{"formula": "BaPtGaGe2", "sg": "I4mm", "xc": "HSE06", "calculated band gap [eV]": 0.00}
{"formula": "ScTa5", "sg": "#65", "case": "using the ScMo5 cell parameters", "xc": "OFR2", "calculated band gap [eV]": 0.00}